DFT results

* In3Se4 [R-3m]: r²SCAN+rVV10 barrier to sliding 1.62 meV/Å², barrier to sliding, at the harder gap if there are two 1.62 meV/Å²
* GeISbTe₂ [P321, trigonal]: r²SCAN+rVV10 barrier to sliding 0.76 meV/Å², barrier to sliding, at the harder gap if there are two 0.86 meV/Å²
* Na₂C₁₃(BH₄) [P3, trigonal]: r²SCAN+rVV10 barrier to sliding 0.13 meV/Å², barrier to sliding, at the harder gap if there are two 0.13 meV/Å²
* Br₆Cu₂Mo [C2/m, monoclinic]: r²SCAN+rVV10 barrier to sliding 1.62 meV/Å²
* NiP₂S₆Zn [Cc, monoclinic]: r²SCAN+rVV10 barrier to sliding 1.11 meV/Å²
* Ba₄InO [Cmcm, orthorhombic]: rev-vdW-DF2 barrier to sliding 3.16 meV/Å², barrier to sliding, at the harder gap if there are two 3.16 meV/Å²
* α-germanium(II) selenide [Pnma, orthorhombic]: r²SCAN+D4 barrier to sliding 5.80 meV/Å²
* CrMnO₆Te [P2₁2₁2, orthorhombic]: r²SCAN+U+rVV10 barrier to sliding 19.44 meV/Å², barrier to sliding, at the harder gap if there are two 19.44 meV/Å²